Computed values

infinite-layer CuSrO2 (P4/mmm, no. 123) by r²SCAN+D3(BJ)-ATM -> mean atomic volume 13.0 Å³/atom
V-Ni-Rh-Ga compound VNiRh4Ga2 (P4/mmm, no. 123) by PBEsol -> mean atomic volume 13.0 Å³/atom
LaZrAu2Ge2 (lanthanum zirconium gold germanide) (P-3m1, no. 164) by r²SCAN -> mean atomic volume 21.4 Å³/atom
Ta4NiIr7 (C2/m) by HSE06 -> mean atomic volume 14.9 Å³/atom